Simulation summary

When monoclinic ZrTi3O8 (space group Cm, No. 8) is calculated with CHGNet 0.3.0 (machine-learned potential), the conventional cell volume is 300.9 Å³ and the number of formula units Z is 2.